Calculated properties

formula, symmetry, functional, ρ [g/cm3], energy above the convex hull of competing phases [meV per atom]
CaAuBi, "F-43m, No. 216", r2SCANh, 9.05, -118